DFT results

Compound  Space group  Method  Remark  Intrinsic Seebeck coefficient along the a axis at room temperature [uV/K]  Intrinsic Seebeck coefficient along the a axis at 600 K [uV/K]  Intrinsic Seebeck coefficient along the a axis at 900 K [uV/K]  Seebeck coefficient Sc of the undoped material at room temperature [uV/K]  Seebeck coefficient Sc of the undoped material at 600 K [uV/K]  Seebeck coefficient Sc of the undoped material at 900 K [uV/K]
chalcopyrite ZnSnAs2  #122  r2SCAN + spin-orbit coupling  The undoped crystal's own electrons and holes change the coefficient by 10 μV/K or more up to 10¹⁸ per cm³ at 600 K and up to 10¹⁹ at 900 K, and the second set's often at heavier doping and lower temperature too. Those values, of which some even have their sign reversed, hang on the gap, and on giving electrons and holes the same relaxation time. r2SCAN usually makes a gap too narrow. HSE06 gives these bands a gap of 0.71 eV  -393  -190  -132  -389  -186  -128